Simulation summary

compound & space group & theory & remark & result \\
\hline
InGa4As2N2Sb & Cm & PET-OMAD-S (machine-learned potential) & - & cell volume (20 atoms) 385.4 Å³ \\
monoclinic C$_{2}$Si$_{3}$ & Cm, monoclinic & PBEsol & - & unit cell volume 233.4 Å³; number of atoms in the cell 20; volume per atom 11.67 Å³ \\
trigonal LiPt$_{2}$Au$_{9}$ & P$\bar{3}$m1, trigonal & HISS & - & unit cell volume 201.3 Å³; number of formula units Z 1; volume per atom 16.78 Å³ \\
cubic MgNbFeNi & F$\bar{4}$3m, cubic & PBEsol & - & unit cell volume 215.0 Å³; number of formula units Z 4 \\
trigonal LaInAlGe$_{2}$ & P3m1, trigonal & r²SCAN & - & conventional cell volume (5 atoms) 121.9 Å³; volume per atom 24.39 Å³ \\
ZrNi2Si2 & I4/mmm & r2SCAN+rVV10 & - & conventional cell volume (Z = 2) 134.8 Å³ \\
tetragonal Na$_{2}$Li$_{4}$MnO$_{5}$ & I4mm, tetragonal & PBE+U & - & volume of the unit cell 262.8 Å³; number of atoms in the cell 24 \\
rhombohedral HfZn$_{3}$ & R$\bar{3}$m, rhombohedral & r²SCAN & - & unit cell volume (hexagonal axes) 383.5 Å³; number of formula units Z 6 \\
monoclinic BaSrPtI & P2$_{1}$/m, monoclinic & PBEsol & - & volume of the unit cell 268.6 Å³; number of atoms in the cell 8 \\
rhombohedral Ga$_{5}$N$_{2}$As$_{2}$Sb & R3m, rhombohedral & r²SCAN & - & unit cell volume (hexagonal axes, 30 atoms) 568.9 Å³ \\
H2Si2O3 & P6mm & r²SCAN & - & volume of the unit cell 115.4 Å³; number of formula units Z 1 \\
GaAlAs2 & P3m1 & AM05 & - & volume of the unit cell (4 atoms) 91.55 Å³ \\
wurtzite SiC & - & MACE-MPA-0+D3(BJ) (machine-learned potential) & - & volume of the unit cell 41.61 Å³; number of atoms in the cell 4 \\
hexagonal Hf$_{5}$Fe$_{2}$Cu & P6$_{3}$/mmc, hexagonal & r²SCAN & - & cell volume V 293.8 Å³; number of atoms in the cell 16 \\
hexagonal WSn$_{2}$ & P6$_{2}$22, hexagonal & PBE & - & conventional cell volume (Z = 3) 179.3 Å³ \\
cubic La$_{3}$MgCl$_{3}$ & Pm$\bar{3}$m, cubic & r2SCAN+rVV10 & - & conventional cell volume (Z = 1) 219.5 Å³ \\
Mn3Cu & Pmmn & PBEsol & doubtful & unit cell volume 85.49 Å³; number of atoms in the cell 8; volume per atom 10.69 Å³ \\
ScGe2BiO6 & Amm2 & SevenNet-0 (machine-learned potential) & - & unit cell volume (Z = 2) 306.1 Å³ \\
tetragonal Ba$_{2}$Sc$_{2}$O$_{5}$ & P4/mmm, tetragonal & BLYP & - & cell volume (Z = 1) 149.0 Å³; volume per atom 16.56 Å³ \\
ZrO2 & P42/nmc & LDA & - & cell volume V 64.77 Å³; number of formula units Z 2 \\
orthorhombic SiGe & Cmc2$_{1}$, orthorhombic & r²SCAN & - & unit cell volume 170.3 Å³; number of formula units Z 4 \\
monoclinic In$_{3}$Au$_{2}$Sb$_{3}$P$_{2}$ & C2/m, monoclinic & MACE-MPA-0 (machine-learned potential) & - & volume of the unit cell 475.3 Å³; number of atoms in the cell 20 \\
rhombohedral ZrMoN$_{2}$ & R$\bar{3}$m, rhombohedral & PET-OMAD-S (machine-learned potential) & - & cell volume (hexagonal axes, Z = 3) 128.5 Å³ \\
tetragonal KNa$_{2}$BN$_{2}$ & I4/mmm, tetragonal & PBEsol & - & volume of the unit cell (Z = 2) 181.7 Å³ \\
BaAu2 & I41/amd & PET-OMat-S (machine-learned potential) & - & unit-cell volume 360.3 Å³; number of atoms in the cell 12; volume per atom 30.03 Å³ \\
tetragonal La$_{6}$MnZnN$_{2}$ & I4/mmm, tetragonal & HSE03 & doubtful & cell volume V 510.7 Å³; number of atoms in the cell 20 \\
cubic FeGa$_{2}$ & Fm$\bar{3}$m, cubic & PET-OMat-S (machine-learned potential) & not the ground state & unit cell volume (Z = 4) 189.6 Å³ \\
BaMgZn & P-62m & r²SCAN & - & unit cell volume (9 atoms) 278.8 Å³ \\
monoclinic Sn$_{3}$S$_{2}$Se & P2/m, monoclinic & LDA & - & cell volume 287.6 Å³; number of atoms in the cell 12 \\
tetragonal In$_{2}$Ga$_{2}$Al$_{3}$Sb$_{7}$ & I$\bar{4}$m2, tetragonal & PBEsol & - & unit cell volume (Z = 2) 855.0 Å³ \\
calcite-type ScBO$_{3}$ & - & HSE06 & - & conventional cell volume (hexagonal axes, Z = 6) 300.3 Å³; volume per atom 10.01 Å³ \\
Na2LiRh3S6 & R-3 & PET-OMat-S (machine-learned potential) & - & cell volume V (hexagonal axes) 632.2 Å³; number of formula units Z 3; volume per atom 17.56 Å³ \\